First-principles data

ScAlN2 in C2/m was studied in PET-OMat-S (machine-learned potential), where its unit cell volume (24 atoms) equals 243.1 Å³.

Within r²SCAN-L, Mg3Sc2Ru in P4/mmm, tetragonal is found to have a conventional cell volume (6 atoms) of 123.7 Å³ and a volume per atom of 20.62 Å³.